DFT results

formula	symmetry	theory	result
BaSrIn2	Fm-3m	r2SCAN	interband ε2 (0.5 eV) 53; interband ε2 (0.75 eV) 21; interband ε2 (1 eV) 15; interband ε2 (1.25 eV) 17; interband ε2 (1.5 eV) 17; interband ε2 (2 eV) 15
NbRh₅Zn₄	P4/mmm, No. 123	r2SCAN	interband ε2 (3 eV) 15; interband ε2 (5 eV) 8.2
CaCu₉Sn₂	P4/mbm, No. 127	r2SCAN	interband ε2 (0.5 eV) 95; interband ε2 (0.75 eV) 87; interband ε2 (1 eV) 58; interband ε2 (1.25 eV) 34; interband ε2 (1.5 eV) 28; interband ε2 (2 eV) 24
Ba2RhPdBi4	Amm2	r²SCAN+rVV10	interband ε2 (3 eV) 8.9; interband ε2 (5 eV) 7.7
Nb₆InSi	Pm3̄, No. 200	r2SCAN	interband ε2 (3 eV) 22; interband ε2 (5 eV) 10
Fe₁₅Co	Pm3̄m, No. 221	r2SCAN	interband ε2 (0.5 eV) 14; interband ε2 (0.75 eV) 12; interband ε2 (1 eV) 15; interband ε2 (1.25 eV) 18; interband ε2 (1.5 eV) 20; interband ε2 (2 eV) 18
Hf6Ga2Al	P-62m	r2SCAN	interband ε2 (3 eV) 11; interband ε2 (5 eV) 11
Pd2GeSb	Pmc21	r2SCAN	interband ε2 (0.5 eV) 68; interband ε2 (0.75 eV) 40; interband ε2 (1 eV) 32; interband ε2 (1.25 eV) 24; interband ε2 (1.5 eV) 20; interband ε2 (2 eV) 17
HfI₃	P6₃/mcm, No. 193	r²SCAN+rVV10	interband ε2 (3 eV) 0.81; interband ε2 (5 eV) 3.1
WFe₃	P4/mmm, No. 123	r2SCAN	interband ε2 (3 eV) 20; interband ε2 (5 eV) 11
CaMg2Au2Al2	R-3m	r2SCAN	interband ε2 (0.5 eV) 38; interband ε2 (0.75 eV) 36; interband ε2 (1 eV) 29; interband ε2 (1.25 eV) 18; interband ε2 (1.5 eV) 9.7; interband ε2 (2 eV) 6.3
U3Si	I4/mcm	r2SCAN	interband ε2 (0.5 eV) 118; interband ε2 (0.75 eV) 98; interband ε2 (1 eV) 92; interband ε2 (1.25 eV) 72; interband ε2 (1.5 eV) 54; interband ε2 (2 eV) 33
YInSn₂	P4/mmm, No. 123	r2SCAN	interband ε2 (0.5 eV) 95; interband ε2 (0.75 eV) 64; interband ε2 (1 eV) 44; interband ε2 (1.25 eV) 35; interband ε2 (1.5 eV) 32; interband ε2 (2 eV) 22
Y5Ir2Zn	I4/mcm	r2SCAN	interband ε2 (3 eV) 9.4; interband ε2 (5 eV) 6.1
YRuGa3	Pm-3m	r2SCAN	interband ε2 (0.5 eV) 43; interband ε2 (0.75 eV) 24; interband ε2 (1 eV) 16; interband ε2 (1.25 eV) 18; interband ε2 (1.5 eV) 23; interband ε2 (2 eV) 23
WMo₂Cr	F4̄3m, No. 216	r2SCAN	interband ε2 (0.5 eV) 80; interband ε2 (0.75 eV) 47; interband ε2 (1 eV) 76; interband ε2 (1.25 eV) 47; interband ε2 (1.5 eV) 36; interband ε2 (2 eV) 30